Q: What does r²SCAN+SOC give for hole carriers in copper indium sulfide (#160) (remark: The undoped crystal's own electrons and holes change the coefficient by 10 μV/K or more up to 10²⁰ per cm³ at 300 K, up to 10²⁰ at 600 K and up to 10²¹ at 900 K, and the second set's often at heavier doping and lower temperature too. Those values, of which some even have their sign reversed, hang on the overlap, and on giving electrons and holes the same relaxation time. r2SCAN can close a real gap. HSE06 gives these bands a gap of 0.02 eV)?
A: The maximum PF/τ at 600 K with a Seebeck coefficient of at least 100 μV/K in magnitude is 20 ×10¹⁰ W/(m K² s).

Task: estimate the r²SCAN result for LaRhTeO6(0001) (#163) (remark: perhaps lowered by a distortion).
Answer: surface energy σ 1.35 J/m^2

Task: estimate the r²SCAN result for YGeNO2 (#24).
Answer: electron effective mass 0.40 m_0

Q: What does MACE-MPA-0 (machine-learned potential) give for Ni3In2 (#194)?
A: The B_0 is 95 GPa.

Task: estimate the r²SCAN and r²SCAN+rVV10 result for bismuthyl nitrate (#39) (remark: signs depend on the cell's orientation).
Answer: r42^ion 11.7 pm/V, r33^ion 11.1 pm/V, r23^ion 7.44 pm/V, r13^ion -1.84 pm/V and r51^ion 0.59 pm/V

Task: estimate the r²SCAN result for Zr3WN6 (Cmc21) (at 300 K).
Answer: a-axis κ_ph within one 100 nm crystallite 4.5 W m-1 K-1, phonon thermal conductivity in the b direction inside one 100 nm grain 3.2 W m-1 K-1 and κ_L along c in a single 100 nm grain 4.9 W m-1 K-1

Q: What does PET-OMAD-S (machine-learned potential) give for Al4P2AsSb (#111)?
A: The E_form is -0.38 eV per atom.

Q: What does r²SCAN give for Sr5Nb16O32 (#5)?
A: The density is 5.30 g/cm³, the decomposition energy ΔE_d (compound minus competing phases) is 124 meV/atom, the cohesive energy is 6.58 eV per atom and the D(E_F) is 0.22 per eV per atom.